With r²SCAN, we obtain for the (100) surface of TaRu (space group P4/mmm) (ending in half a plane of Ru over Ta) a tensile surface stress averaged over directions of 4.7 N/m.

Calculations on the (111) surface of CuMnVO4 (space group Cmcm) (ending in half a plane of Mn over O) with r2SCAN+U yield a tensile surface stress averaged over directions of -0.7 N/m.

With r²SCAN, we obtain for the (110) surface of HfZrAu4 (space group P4/mmm) (ending in HfZrAu4 over HfZrAu4) a tensile surface stress averaged over directions of 3.3 N/m.

Calculations on the (001) perovskite FeCaO$_3$ surface (space group Pnma, #62) (terminated by 2 O over O) with r²SCAN yield a tensile surface stress averaged over directions of 1.6 N/m.

Calculations on the (20-1) surface of CaCrOTe2 (space group C2/m) (ending in half a plane of Cr over Te) with r²SCAN yield a tensile surface stress averaged over directions of -0.4 N/m.

With r2SCAN+rVV10, we obtain for the (001) Bi$_3$AsTe$_3$ surface (space group P2$_1$/m, #11) (terminated by Te over BiTe) a tensile surface stress averaged over directions of 0.0 N/m.

Calculations on the (100) La$_2$GeS surface (space group I4$_1$/amd, #141) (terminated by La$_2$GeS over La$_2$GeS) with r2SCAN+rVV10 yield a tensile surface stress averaged over directions of 1.0 N/m.

With r²SCAN, we obtain for the (11$\bar{2}$2) HoHSe surface (space group P$\bar{6}$m2, #187) (terminated by HoHSe over HoHSe) (remark: 4f levels left out) a tensile surface stress averaged over directions of 0.5 N/m.

With r²SCAN, we obtain for the (20$\bar{1}$) Zn$_2$SrF$_6$ surface (space group C2/m, #12) (terminated by F over Zn) a tensile surface stress averaged over directions of 0.4 N/m.

Calculations on the (110) AlCr$_2$B$_2$ MAB phase surface (terminated by half a layer of Al over B) with r²SCAN yield a tensile surface stress averaged over directions of 1.1 N/m.

Calculations on the (110) Cu3Au-type Ir$_3$Ta surface (terminated by half a layer of Ir over TaIr) with r²SCAN yield a tensile surface stress averaged over directions of 1.7 N/m.

With r2SCAN+U, we obtain for the (111) Ni$_3$CaO$_4$ surface (space group Pm$\bar{3}$n, #223) (terminated by half a layer of Ca over Ni$_3$O$_4$) a tensile surface stress averaged over directions of 0.5 N/m.

Calculations on the (110) surface of AgHg2InS4 (space group I-42m) (ending in half a plane of Hg2S2 over AgInS2) with r2SCAN+rVV10 yield a tensile surface stress averaged over directions of 0.3 N/m.

With r2SCAN+rVV10, we obtain for the (131) Sr$_5$BaTe$_6$ surface (space group C2/m, #12) (terminated by Sr5BaTe6 over Sr5BaTe6) a tensile surface stress averaged over directions of 0.6 N/m.

Calculations on the (010) PbZr$_3$O surface (space group Cmcm, #63) (terminated by half a layer of Pb over 2 Zr) with r²SCAN yield a tensile surface stress averaged over directions of 3.0 N/m.

With r²SCAN, we obtain for the (114) Co$_4$Mn$_3$Si surface (space group I4/mmm, #139) (terminated by Co4Mn3Si over Co4Mn3Si) a tensile surface stress averaged over directions of -0.6 N/m.

With r²SCAN, we obtain for the (110) surface of PdAl (space group P213) (ending in Pd over PdAl) a tensile surface stress averaged over directions of 1.5 N/m.

With r²SCAN, we obtain for the (001) SnCu$_3$ surface (space group I4/mmm, #139) (terminated by half a layer of CuSn over 2 Cu) a tensile surface stress averaged over directions of -1.4 N/m.

With r²SCAN, we obtain for the (001) Ru$_3$Ba$_4$O$_{10}$ surface (space group Cmce, #64) (terminated by half a layer of O over RuO$_2$) a tensile surface stress averaged over directions of 0.6 N/m.

Calculations on the (001) MnPr$_2$BaS$_5$ surface (space group I4/mcm, #140) (terminated by half a layer of BaMn over 2 S) with r²SCAN (remark: 4f levels left out) yield a tensile surface stress averaged over directions of -0.6 N/m.

With r²SCAN, we obtain for the (100) surface of CdZn3S4 (space group P-43m) (ending in half a plane of Zn over 2 S) a tensile surface stress averaged over directions of -0.4 N/m.

Calculations on the (110) surface of V (space group Im-3m) (ending in V over V) with r²SCAN yield a tensile surface stress averaged over directions of 1.5 N/m.

Calculations on the (001) K$_2$CdSbS$_4$H surface (space group P$\bar{1}$, #2) (terminated by H over S, K and Cd) with r2SCAN+rVV10 yield a tensile surface stress averaged over directions of 0.1 N/m.

Calculations on the (10$\bar{1}$2) Sn$_3$Ti$_5$ surface (space group P6$_3$/mcm, #193) (terminated by Sn over Ti) with r²SCAN yield a tensile surface stress averaged over directions of 0.8 N/m.